Simulation summary

With r2SCAN+rVV10 with HSE06 band edges, we obtain for an As-for-P substitution in Ba2In5P5 [#62] (4c site at fractional coordinates (0.08, 0.25, 0.44), growth optimized for forming this defect) a defect formation energy E^f for a mid-gap Fermi level of 0.03 eV. With r2SCAN with HSE06 band edges, we obtain for Li on Zn's site in Dy2ZnS4 [Pnma] (in the growth that favours it most) (remark: further charges may be stable) a defect formation energy E^f for a mid-gap Fermi level of -0.03 eV. With r2SCAN with HSE06 band edges, we obtain for a Co-for-Mg substitution in cubic Mg2Ge (in the growth regime where the defect forms most readily) a defect formation energy E^f for a mid-gap Fermi level of 1.47 eV. Calculations on Li on Sr's site in Sr2YAlTe5 [Cmc21] (site 4a at 0 0.12 0.36, in the growth that favours it most) with r2SCAN+rVV10 with HSE06 band edges yield a defect formation energy E^f for a mid-gap Fermi level of 0.55 eV.